crystal, space group, method, remark, CaGe₂P₂–CaGe₂As₂ mixing energy (R3̄m endmembers as reference) [meV per atom]
Ca₂Ge₄As₃P, "Pm, monoclinic", HSE06 hybrid DFT, doubtful: it includes the strain energy of another functional's geometry, 3.046